DFT results

DFT-r2SCAN run on tetragonal Ba3In2Mg (space group P4/mmm) finished: interband ε2 (3 eV) = 5.3, interband ε2 (5 eV) = 2.7
DFT-r2SCAN run on Sc2RuGa2 (space group C2/m) finished: interband ε2 (0.5 eV) = 51, interband ε2 (0.75 eV) = 43, interband ε2 (1 eV) = 33, interband ε2 (1.25 eV) = 29, interband ε2 (1.5 eV) = 26, interband ε2 (2 eV) = 19
DFT-r2SCAN run on hexagonal In3Rh2Sc3 (space group P-62m) finished: interband ε2 (0.5 eV) = 103, interband ε2 (0.75 eV) = 67, interband ε2 (1 eV) = 39, interband ε2 (1.25 eV) = 28, interband ε2 (1.5 eV) = 20, interband ε2 (2 eV) = 14
DFT-r2SCAN run on monoclinic Ba2GaPd6Zn (space group C2/m) finished: interband ε2 (3 eV) = 12, interband ε2 (5 eV) = 4.3